DFT results

TiRu₆Si₅ (Cmmm, #65); r²SCAN; unit-cell volume (24 atoms): 303.2 Å³